cubic Y<sub>2</sub>O<sub>3</sub> (Ia-3, no. 206), complex of a fluorine substitutional on oxygen and an yttrium vacancy | r²SCAN | binding energy E<sub>b</sub> (energy released on pairing) for F<sub>O</sub>[+1] + V<sub>Y</sub>[-3] -> (F<sub>O</sub>-V<sub>Y</sub>)[-2] 1.49 eV
TiCaF<sub>6</sub> (R-3, no. 148) | HSE | computed energy band gap 7.16 eV
WInBiO<sub>6</sub> (P-31c, no. 163) | r²SCAN | n(Bi 6s) per atom summed over filled states 1.8 | DOS-weighted average of E − E<sub>VBM</sub> over occupied Bi 6s states -8.60 eV | n(Bi 6p) per atom summed over filled states 1.1 | DOS-weighted average of E − E<sub>VBM</sub> over occupied Bi 6p states -4.43 eV | n(In 5s) per atom summed over filled states 0.5 | DOS-weighted average of E − E<sub>VBM</sub> over occupied In 5s states -5.71 eV
Pt<sub>2</sub>TiS<sub>3</sub>Se<sub>3</sub> (P3m1, no. 156) | optB88-vdW | mean atomic volume 21.3 Å3/atom
Bi<sub>3</sub>Rh (Pnma, no. 62), (101) surface | r²SCAN+rVV10 | surface energy σ 0.41 J m⁻²
β-Zr<sub>2</sub>N<sub>2</sub>S(0001) contacted by monoclinic NbSb<sub>2</sub>(10-1) | r²SCAN+rVV10 with HSE06 band edges (remark: this method failed a lab check: a barrier's change between two metals on one substrate) | n-type Schottky barrier height 0.12 eV | p-type Schottky barrier height 1.31 eV
TiN(001) coating on ZrSiO<sub>4</sub>(101) (zircon structure) | r²SCAN+rVV10 (remark: this method failed a lab check: a work of adhesion's change between two substrates) | ideal work of separation (W<sub>sep</sub>) 1.24 J m⁻² | effective work of adhesion min(W<sub>sep</sub>, 2γ_metal) 1.24 J m⁻² | θ<sub>c</sub> 108 °
Sr3CaMg4 (P4/mmm) | r²SCAN | σ<sub>abs</sub>/V for a small spherical nanoparticle in water at λ = 400–700 nm 35 μm²/μm³ | σ<sub>abs</sub>/V for a small spherical nanoparticle in water at λ = 700–1350 nm 9.6 μm²/μm³
OsY<sub>2</sub>B<sub>6</sub> (Pbam, no. 55) | r²SCAN | incompressibility 215 GPa
Ge2VF8 (C2/m) | PBEsol+DMFT | long-time d-shell moment in the paramagnet (maximum over sites) 1.884 μ_B | largest equal-time local magnetic moment of any d shell 2.120 μ_B
Ba2Pd2Al (Fdd2) | r²SCAN | elastic constant C<sub>11</sub> 47.6 GPa | elastic constant C<sub>12</sub> 44.2 GPa | elastic constant C<sub>13</sub> 27.2 GPa | elastic constant C<sub>22</sub> 74.5 GPa | elastic constant C<sub>23</sub> 34.9 GPa | elastic constant C<sub>33</sub> 65.5 GPa
K<sub>3</sub>PS<sub>4</sub> (Pnma, no. 62) | HSE | computed energy band gap 4.09 eV
AlPtHfLi (F-43m, no. 216) | GGA-PBEsol | lowest optical phonon frequency at Γ (imaginary shown as negative) 155.2 cm^-1 | direction-averaged optical dielectric constant 16.40 | lattice thermal conductivity at 300 K, averaged over x, y and z 18.11 W/m·K | average lattice thermal conductivity of the isotopically pure crystal at 300 K 18.46 W/m·K | mean long-wavelength refractive index 4.050 | birefringence Δn (n<sub>e</sub> − n<sub>o</sub>) 0.000
MoTeS (R3m, no. 160) | r²SCAN+rVV10 | vibrational Helmholtz energy A<sub>vib</sub> at 50 K 40 meV/atom | vibrational Helmholtz energy A<sub>vib</sub> at 100 K 38 meV/atom | vibrational Helmholtz energy A<sub>vib</sub> at 200 K 23 meV/atom | vibrational Helmholtz energy A<sub>vib</sub> at 298 K -2 meV/atom | vibrational Helmholtz energy A<sub>vib</sub> at 600 K -118 meV/atom | vibrational Helmholtz energy A<sub>vib</sub> at 1000 K -331 meV/atom
Rh<sub>2</sub>NiTe<sub>4</sub> (Fd-3m, no. 227) | r²SCAN | elastic constant C<sub>11</sub> 159 GPa | elastic constant C<sub>12</sub> 64.7 GPa | elastic constant C<sub>44</sub> 31.1 GPa
GaHf<sub>2</sub>C (P6<sub>3</sub>/mmc, no. 194) | MACE-MPA-0 (machine-learned potential) | enthalpy of formation -0.79 eV/atom